Computed values

With Boltzmann equation in PET-MAD, on a structure that the potential relaxed and DFT didn't, we obtain for Ca2CuIn2As3 in P-6m2, No. 187 (temperature: 300) an orientationally averaged κ_ph at T = 300 K from the BTE with MLIP force constants of 3.12 W m-1 K-1, a highest principal lattice thermal conductivity at 300 K from the Peierls–Boltzmann equation with a machine-learned force field of 3.67 W m-1 K-1, a lattice thermal conductivity along the least conductive direction at 300 K (BTE, machine-learned potential) of 2.04 W m-1 K-1, a κ_ph anisotropy ratio (max/min, 300 K, MLFF + BTE) of 1.80, an average isotopically pure lattice thermal conductivity at 300 K (BTE, machine-learning potential) of 3.14 W m-1 K-1 and a MLIP-predicted mean relative line width of the phonon modes at 300 K from the Peierls-Boltzmann equation of 1.4 %. Calculations on AgCdScI6 in P312, No. 149 with r2SCAN+rVV10 yield an electron density-of-states effective mass of 0.83 m_e, a lightest principal electron mass of 0.41 m_e, a largest principal value of the conduction-band effective mass tensor of 0.63 m_e, an energy separation to the next conduction band at the CBM of 0.71 eV, a density of states effective mass of holes m_dh of 2.81 m_e and a hole effective mass in the lightest direction of 0.73 m_e. With DD-r2SCANH with spin-orbit coupling, we obtain for α-PbSnF4 in P4/nmm a calculated band-gap energy of 5.20 eV. In the lab, PbSnF4 (fluorite, Fm-3m) shows a band gap of 3.5 eV (quenched to room temperature). With r²SCAN, we obtain for SrBe2N2 in I4/mcm, No. 140 a formation energy per atom of -1.22 eV/atom. Calculations on neutral v_Na (next to 3 Cl and 3 I) in Na3Li3Cl4I2 in P2/m, No. 10 (24-atom cell) with GGA-PBEsol yield a mean outward relaxation of the nearest neighbours around the defect of -0.013 Å and a max. displacement of host atoms of 0.221 Å. Calculations on Th2UPt7 in I4/mmm, No. 139 with r²SCAN yield a total magnetic moment per atom of 0.00 Bohr magnetons per atom. Calculations on alpha-LiAlO2 in R-3m, No. 166 (+1.6% biaxial strain in the (11-20) plane, other dimensions held) with GGA-PBEsol yield a calculated minimum direct band gap of 6.113 eV. Calculations on Al2Si2O5(OH)4 in P1, No. 1 with r2SCAN+rVV10 yield a total magnetic moment per atom of 0.00 Bohr magnetons per atom. Calculations on δ-Ti3Hg with r2SCAN+rVV10 yield a total magnetic moment per atom of 1.03 Bohr magnetons per atom. With PBE0@PBE, we obtain for ZnAlInSe4 in I-4 a calculated band-gap energy of 3.06 eV. With PBE+D3(BJ), we obtain for 2H-SnS2 in P-3m1, No. 164 a conduction-band effective mass of 0.38 m_e. With r2SCAN+rVV10, we obtain for the (11-22) surface of BaNiPoO6 in P312 (no spin) (remark: may be polar) a surface energy γ of 0.98 J/m^2.